Task: estimate the r2SCAN+rVV10 result for Ag₂CdGeTe₄ (I4̄, No. 82).
Answer: bulk modulus 46 GPa

Task: estimate the r²SCAN result for Sr₂BiCu₃O₆ (P4/mmm, No. 123).
Answer: bulk modulus 117 GPa